Calculated properties

NiTi2O5 (Cmcm), (001) surface, ending in half a plane of NiO over O / r2SCAN+U / m_loc of the uppermost Ni sites: 1.62 μB
Ba3CaSe4 (Cmmm) / PET-OMat-S+D3(BJ) (machine-learned potential) / cell volume per atom: 33.4 A^3/atom
amorphous aluminum-hafnium-oxygen (25 at.% Al, 12.5 at.% Hf and 62.5 at.% O), Ru at the Al position, site average / hybrid DFT (HSE06) (remark: this method missed its lab check; a learned potential made the glass) / vertical level position in the gap measured from EV, charge change -1 to 0: 2.27 eV / vertical CTL (-1 → 0) depth from the CBM: 3.46 eV
InGaAlSb3 (Imm2), Ni on Ga's site, in the growth that favours it most / r2SCAN+rVV10 with HSE06 band edges / formation energy in the 0 charge state with the Fermi level at the valence band maximum: 2.01 eV / formation energy in the -1 charge state with the Fermi level at the valence band maximum: 2.16 eV / formation energy in the -2 charge state with the Fermi level at the valence band maximum: 2.90 eV / formation energy in the -3 charge state with the Fermi level at the valence band maximum: 4.23 eV
CaCuTeO5 (C2/c) / DFT (r2SCAN) (remark: has imaginary modes) / phonon ω_min (imaginary modes negative): -55 cm⁻¹ / phonon cutoff frequency: 772 cm⁻¹
HfZn2Al3 (Cmmm) / DFT (r2SCAN) / Zn NQCC (absolute value): 4.68 MHz / highest nuclear quadrupole resonance frequency of zinc: 1.38 MHz
C11H10CrO3 (P21/m) / r2SCAN+rVV10 / Bader partial charge averaged over Cr sites: 1.18 e / Bader partial charge averaged over H sites: 0.07 e / Bader partial charge averaged over C sites: 0.17 e / Bader partial charge averaged over O sites: -1.23 e
Ag2PO3F (C2/c) / DFT (r2SCAN) (remark: without LO-TO splitting) / top zone-centre optical mode: 1090 cm⁻¹
(110) PtNiSb4 surface (P2/m), 6.3 Å slab / r2SCAN+rVV10 / surface ionization potential: 4.75 eV
Na2Hg2GeSn (P-6m2) / SevenNet-l3i5 (machine-learned potential) (remark: doubtful: it relaxed to a cell whose proportions differ from the given one's by over 8%) / elastic stiffness constant C44: 8.52 GPa / Poisson's ratio (Hill): 0.381 / isotropic aggregate VP: 2.501 km s⁻¹ / transverse sound velocity vt of the polycrystalline aggregate: 1.096 km s⁻¹ / θD from elastic constants: 127.2 K
La2IrGa2 (C2/m) / DFT (r2SCAN) / absorption cross section per unit volume of a small sphere in water from 400 to 700 nm: 19 μm²/μm³ / absorption cross section per unit volume of a small sphere in water from 700 to 1350 nm: 5.6 μm²/μm³
Zr2AgCd (P4/mmm), fixed Zr2AgZn cell / SOGGA / lowest zone-center optical phonon frequency (negative if imaginary): 114.9 cm⁻¹